r²SCAN gives Ca₂MgRuO₆ (space group P2₁/c) a C46 of 1.0 GPa.
PBEsol+DMFT gives a neutral Mo-on-In antisite (Mo_In) in In₂SnMoO₈ (space group Cmmm) (24-atom cell) a largest screened d-shell local moment in the paramagnetic phase of 0.858 μ_B and a highest instantaneous on-site magnetic moment of the d electrons of 1.659 μ_B.
r²SCAN+rVV10 predicts that C₁₆H₁₄CdO₇ (space group P1̄) has a B/G of 2.19, a compressional wave velocity of 4.64 km s⁻¹, a transverse speed of sound of 2.47 km s⁻¹, an average speed of sound of 2.76 km s⁻¹, a Debye temperature of 396 K and a κL,min of 1.2 W m-1 K-1.
r²SCAN predicts that Ca₂N₂S (space group C2/c) (remark: without LO-TO splitting) has a highest phonon wavenumber at q = 0 (without LO–TO splitting) of 1545 cm^-1.
r²SCAN gives SrPd₂Si₂ (space group I4/mmm) a mean on-site interatomic force constant (IFC) for Sr of 92 N/m, a mean on-site interatomic force constant (IFC) for Pd of 91 N/m and a mean on-site interatomic force constant (IFC) for Si of 113 N/m.
r²SCAN gives TbMnSi (space group Pnma) a small-sphere absorption in water over the 400–700 nm range of 16 μm²/μm³ and a small-sphere absorption in water over the 700–1350 nm range of 5.5 μm²/μm³.
r²SCAN predicts that Mg₃BeN₂O (space group P4/mmm) has a theoretical smallest direct gap of 1.972 eV.
r²SCAN+rVV10 predicts that CH₃EuO₇S (space group P4₃) has a G of 30.4 GPa, a Young's modulus E of 78.3 GPa, a Poisson ratio (ν) of 0.29, a crystallographic density Dx of 3.78 g/cc, a bulk modulus of 61.5 GPa and a universal elastic anisotropy index of 0.40.
r²SCAN predicts that Y₂ZnSi₂ (space group C2/m) has a small-sphere absorption in water over the 400–700 nm range of 14 μm²/μm³ and a small-sphere absorption in water over the 700–1350 nm range of 7.3 μm²/μm³.
r²SCAN gives In(OH)₃ (space group R3̄) a closest O–H contact distance of 0.98 angstrom and a closest In–O contact distance of 2.16 angstrom.
r²SCAN+U gives MgMnO₂ (space group R3̄m) (at 300 K) a lattice thermal conductivity (kL) of 14 W m-1 K-1, an isotopically pure κph of 14 W m-1 K-1, a phonon thermal conductivity for a grain size of 100 nm of 9.5 W m-1 K-1, a thermal diffusivity due to phonons of 4.3 mm²/s, a constant-volume heat capacity of 3.28 MJ/(m³ K) and an anharmonic phonon linewidth as a percentage of phonon frequency (weighted by heat capacity) of 2.1.
LDA predicts that HfPd₃ (space group Pm3̄m) has a lowest optical-branch frequency at the BZ center (negative for an imaginary mode) of 118.6 cm^-1.
HSE06 gives LiAlSiS₄ (space group I4̄) a conduction-band effective mass of 0.49 m₀.
r²SCAN predicts that SrNiGe (space group Pnma) has an E_form of -0.55 eV per atom.
r²SCAN gives Ba2Ru3O9(OH) (space group P212121) an occupation n_5p per Ba atom of 5.9, a mean energy of the filled barium 5p states measured from the valence band edge of -11.22 eV, an occupation n_4d per Ru atom of 5.6, a mean energy of the filled ruthenium 4d states measured from the valence band edge of -4.30 eV, an occupation n_2p per O atom of 4.9 and a mean energy of the filled oxygen 2p states measured from the valence band edge of -3.38 eV.
r²SCAN predicts that Sc₂GeO₅ (space group Cmc2₁) has a lowest optical-branch frequency at the BZ center (negative for an imaginary mode) of 74.32 cm^-1.
r²SCAN predicts that ScTiIr (space group Pnma) has a C11 of 178 GPa, a C12 of 106 GPa, a C13 of 107 GPa, a C22 of 205 GPa, a C23 of 121 GPa and a C33 of 192 GPa.
r²SCAN+rVV10 predicts that SnTe₂S₆ (space group C2/m) has an EFG Vzz (Sn) of -8.19 ×10²¹ V/m², an EFG asymmetry parameter η at the Sn site of 0.25, an EFG Vzz (Te) of 2.96 ×10²¹ V/m² and an EFG asymmetry parameter η at the Te site of 0.90.
r²SCAN gives Hf₅Ru₄Cu (space group P4/mmm) a volume per atom of 16.9 Å3/atom.
HSE06 predicts that the H interstitial (Hᵢ) in melt-quenched amorphous La₂₀Al₂₀O₆₀ (remark: this method missed its lab check; a learned potential made the glass) has a spread (1σ) across sites of the vertical defect level above Ev for charge 0 to +1 of 0.25 eV and a spread (1σ) across sites of the vertical defect level above Ev for charge -1 to 0 of 0.24 eV.
r²SCAN+rVV10 with HSE06 band edges gives a substitutional Ni impurity at the Ca site (Ni_Ca) in SrCa₂Te₃ (space group Immm) a zero-phonon line for electron capture in charge state 0 of 1.24 eV, an average phonon energy for electron capture in charge state 0 of 8 meV and a classical electron capture barrier for charge state 0 of 0.08 eV.
r²SCAN gives Sr₂YPaN₄ (space group P2/m) a hole mass 17° off the a-axis of 0.56 m₀, a hole mass along the b-axis of 1.1 m₀ and a hole effective mass at 17° from the normal to the ab plane of 1.6 m₀.
r²SCAN predicts that Sc₄Co₂CuGa (space group R3̄m) has a mean Sc Bader volume of 11.3 Å3, a mean Co Bader volume of 21.9 Å3, a mean Cu Bader volume of 21.7 Å3 and a mean Ga Bader volume of 23.9 Å3.
PBEsol predicts that the (100) surface of ZrRhPdAl (space group I-4m2) (8.3 Å film) has a surface energy per unit area of 1.91 J m-2.